DFT results

| Compound | Symmetry | Theory | Result |
|---|---|---|---|
| orthorhombic Zr₃Sn | Cmcm | PBEsol | volume of the conventional unit cell 343.8 Å³; number of formula units Z 4 |
| LaSnBi | Cmcm | r2SCAN+rVV10 | cell volume V (Z = 4) 362.5 Å³ |
| monoclinic Mg₁₆Hf₇TaO₃₂ | C2/m | r2SCAN | conventional cell volume (112 atoms) 1425 Å³; volume per atom 12.72 Å³ |
| MgCdPb2As4 | I-4 | HSE06 | unit-cell volume 472.4 Å³; number of atoms in the cell 16 |